{"formula": "NaBiF4", "sg": "P4/mmm", "xc": "AM05", "unit cell volume (6 atoms) [Å³]": 87.40}
{"formula": "Zn8Al", "sg": "R-3m", "xc": "r2SCAN meta-GGA", "cell volume (hexagonal axes, 27 atoms) [Å³]": 393.1}
{"formula": "RbMnO4", "sg": "Pnma", "xc": "PET-OMat-S (machine-learned potential)", "volume of the unit cell (24 atoms) [Å³]": 451.9}
{"formula": "Zn2GeSe4", "sg": "I-42m", "xc": "r²SCAN+rVV10", "cell volume [Å³]": 335.7, "number of formula units Z": 2}
{"formula": "GdSiNO2", "sg": "P63/mcm", "xc": "PBE+U", "cell volume [Å³]": 422.1, "number of formula units Z": 6, "volume per atom [Å³]": 14.07}
{"formula": "iridium disulphide", "sg": "Pnma", "xc": "MS2", "cell volume (Z = 8) [Å³]": 400.1}
{"formula": "TmCuMo2O8", "sg": "I-4", "xc": "r2SCAN meta-GGA", "volume of the conventional unit cell (Z = 2) [Å³]": 280.1, "volume per atom [Å³]": 11.67}
{"formula": "NaSnC6", "sg": "P-1", "xc": "r²SCAN+rVV10", "cell volume (Z = 2) [Å³]": 221.0}
{"formula": "Mn8Al", "sg": "I4/mmm", "xc": "PET-OMat-S (machine-learned potential)", "unit cell volume (Z = 2) [Å³]": 205.6, "volume per atom [Å³]": 11.42}
{"formula": "CuCdAlO3", "sg": "Cm", "xc": "SevenNet-l3i5 (machine-learned potential)", "conventional cell volume (12 atoms) [Å³]": 159.0}
{"formula": "SnGe3Se8", "sg": "C2", "xc": "HSE06 hybrid DFT", "unit-cell volume [Å³]": 716.8, "number of formula units Z": 2}
{"formula": "Ti2Ru6C", "sg": "Fm-3m", "xc": "DFT-LDA", "volume of the conventional unit cell [Å³]": 459.3, "number of formula units Z": 4}
{"formula": "Al4Si13C15PN3", "sg": "P3", "xc": "r2SCAN meta-GGA", "volume of the conventional unit cell (Z = 1) [Å³]": 373.7}
{"formula": "Tm2FeC4", "sg": "Ibam", "xc": "r2SCAN meta-GGA", "volume of the unit cell [Å³]": 343.3, "number of formula units Z": 4}
{"formula": "LiPbGaF6", "sg": "P312", "xc": "r2SCAN meta-GGA", "conventional cell volume (9 atoms) [Å³]": 121.5}
{"formula": "cubic VFeSb", "xc": "MACE-MPA-0 (machine-learned potential)", "unit-cell volume (Z = 4) [Å³]": 194.4}
{"formula": "CaMnTe2", "sg": "C2/m", "xc": "DFT (PBE)", "unit cell volume (Z = 2) [Å³]": 228.2}
{"formula": "Sc2PN", "sg": "R-3m", "xc": "MACE-MPA-0 (machine-learned potential)", "unit cell volume (hexagonal axes) [Å³]": 178.6, "number of atoms in the cell": 12, "volume per atom [Å³]": 14.88}
{"formula": "Pd", "sg": "Fm-3m", "xc": "WC", "conventional cell volume (4 atoms) [Å³]": 58.85}
{"formula": "C17H13F3O5S", "sg": "P-1", "xc": "CHGNet 0.3.0+D3(BJ) (machine-learned potential)", "cell volume V [Å³]": 764.8, "number of formula units Z": 2}
{"formula": "AlBN2", "sg": "Pmc21", "xc": "WC", "unit cell volume [Å³]": 64.58, "number of formula units Z": 2}
{"formula": "KInS2", "sg": "I-4m2", "xc": "PET-OMAD-S (machine-learned potential)", "unit cell volume (Z = 2) [Å³]": 204.0}
{"formula": "CuAgNiSn2", "sg": "P3m1", "xc": "DFT (PBEsol)", "conventional cell volume [Å³]": 86.31, "number of formula units Z": 1}
{"formula": "GeTa2C2Sn", "sg": "I-4m2", "xc": "HSE06 hybrid DFT", "unit cell volume [Å³]": 208.0, "number of atoms in the cell": 12, "volume per atom [Å³]": 17.34}